ordered Ge0.6Si0.4 [R-3m], +3% isotropic strain within the (0001) plane | Tersoff (force field) | energy relative to the unstrained structure: 22.57 meV per atom | mean in-plane stress (negative in compression): 5.338 GPa
vivianite (Fe3(PO4)2·8H2O), (20-1) slab, terminated by 2 H, with 2 O, 2 H, 2 O and P beneath, from the bulk band edges | HSE06 | CBM depth below vacuum: 0.88 eV
strontium gallium osmium oxide SrGaOsO5 [C2/c] | r²SCAN | Néel temperature: 302 K | T_ord (mean field): 671 K | TCW: -586 K | magnon bandwidth W: 151 meV | maximum magnon velocity v_max: 82 km s⁻¹ | slowest spin-wave velocity vsw: 22 km s⁻¹
Pnma Co2Si (001)/Fm-3m Au (111) junction | r2SCAN+rVV10 | ideal work of separation (W_sep): 2.95 J m⁻² | minimum interfacial distance: 2.45 Å | interfacial contact potential: -0.535 eV
calcium aluminum oxide CaAl2O4 [P2_1/m] | HSE06 | formation enthalpy: -3.16 eV/atom; vs experimental value: CaAl2O4 (amorphous): formation enthalpy = -550 kcal/mol, or -3.41 eV/atom
lanthanum bismuth fluoride LaBi2F11 [Ibam] | r²SCAN | imaginary part of the interband dielectric function at 0.5 eV: 17 | imaginary part of the interband dielectric function at 0.75 eV: 8.4 | imaginary part of the interband dielectric function at 1 eV: 5.2 | imaginary part of the interband dielectric function at 1.25 eV: 0.65 | imaginary part of the interband dielectric function at 1.5 eV: 0.16 | imaginary part of the interband dielectric function at 2 eV: 0.00
2H-WSe2 [P63/mmc], Pt on W's site, in the growth that favours it most | r2SCAN+rVV10 with HSE06 band edges | E_form at the VBM (q = -4): 8.95 eV
Ge34S55Te11 glass | r2SCAN+rVV10 (remark: a learned potential made the glass) | ρ: 3.275 g cm⁻³ | Young modulus: 19.542 GPa | average coordination number: 2.660 | average nearest-neighbor bond length: 2.301 Å | formation energy per atom: -0.226 eV/atom
CuAu6Zn3 [P21/m] | r²SCAN | formation enthalpy: -0.15 eV/atom
LiVTiSe4 [Cm], (010) surface, 3.5 Å film | HSE06 | largest on-site spin moment: 1.556 μB
CdSnAsP [R3m] | r2SCAN+rVV10 | cadmium 4d occupation number per atom: 10 | centre of gravity of the occupied Cd 4d states with respect to the Fermi energy: -8.61 eV | tin 5s occupation number per atom: 1.3 | centre of gravity of the occupied Sn 5s states with respect to the Fermi energy: -8.41 eV | tin 5p occupation number per atom: 2.2 | arsenic 4s occupation number per atom: 1.7
BaLaMg10 intermetallic [Pmmm] | r²SCAN | shear modulus of elasticity: 22.9 GPa | Young modulus: 56.0 GPa | Poisson's ratio: 0.22 | mass density: 2.59 g cm⁻³ | modulus of hydrostatic compression: 33.2 GPa | Ranganathan–Ostoja-Starzewski anisotropy index: 0.25
P6_3mc CdS (10-10)/F-43m GaAs (111)A junction, fit 2 | r2SCAN+rVV10 | ideal work of separation (W_sep): 0.884 J m⁻² | minimum interfacial distance: 2.35 Å | interface dipole (ID): 0.862 eV
Mg(OH)F [Pnma] | r²SCAN | formation enthalpy: -2.62 eV/atom
SnS on MoSe2 | r2SCAN+rVV10 with HSE06 band edges (remark: this method failed a lab check: barrier for holes) | valence band offset of MoSe2 with respect to SnS: -0.444 eV
Ba2P6O17 [P21] | r2SCAN shifted to the HSE06 gap | photon energy at which the direct absorption coefficient reaches 1 μm⁻¹: 8.19 eV | calculated absorption onset relative to the band gap: 0.74 eV | photon energy at which the direct absorption coefficient reaches 10 μm⁻¹: 9.11 eV | direct-transition absorption coefficient α(589 nm): 0.00 per μm | ideal solar cell efficiency for a 0.5 μm thick absorber with direct absorption only: 0.0 %